{"formula": "WZrSeTe3", "sg": "P3m1, #156", "xc": "rev-vdW-DF2", "unit-cell volume [Å³]": 159.1, "number of formula units Z": 1}
{"formula": "boron monophosphide (BP)", "sg": "P-6m2, #187", "xc": "PET-OMat-S (machine-learned potential)", "unit cell volume [Å³]": 20.92, "number of atoms in the cell": 2}
{"formula": "Nb2W2C3N", "sg": "Fmm2", "xc": "DFT-PBE", "volume of the conventional unit cell [Å³]": 349.3, "number of formula units Z": 4}
{"formula": "CsGdCdTe3", "sg": "Cmcm, #63", "xc": "PBE+U", "volume of the unit cell [Å³]": 953.5, "number of formula units Z": 4}
{"formula": "TiVN", "sg": "Pnma, #62", "xc": "DFT (r2SCAN)", "unit-cell volume [Å³]": 134.4, "number of formula units Z": 4}
{"formula": "ordered Ba2BiHg0.5Zn0.5O6", "sg": "R-3, #148", "xc": "DFT (r2SCAN)", "unit cell volume (hexagonal axes) [Å³]": 895.2, "number of atoms in the cell": 60}
{"formula": "chalcopyrite magnesium silicon nitride", "xc": "DFT (r2SCAN)", "unit cell volume (Z = 4) [Å³]": 168.6, "volume per atom [Å³]": 10.54}
{"formula": "chalcopyrite AgTlSe2", "sg": "I-42d", "xc": "MS-PBEl", "volume of the unit cell [Å³]": 473.6, "number of formula units Z": 4}
{"formula": "W3CrB4", "sg": "Imm2, #44", "xc": "MACE-MPA-0 (machine-learned potential)", "conventional cell volume [Å³]": 159.4, "number of formula units Z": 2}
{"formula": "Y8CoAl3", "sg": "P63mc, #186", "xc": "DFT (r2SCAN)", "unit-cell volume [Å³]": 626.6, "number of atoms in the cell": 24}
{"formula": "diarsenic tritelluride (As2Te3)", "sg": "C2/m, #12", "xc": "PET-OMAD-S+D3(BJ) (machine-learned potential)", "unit cell volume [Å³]": 513.3, "number of formula units Z": 4}
{"formula": "LaMgIn", "sg": "P-62m", "xc": "DFT (r2SCAN)", "cell volume [Å³]": 258.0, "number of atoms in the cell": 9}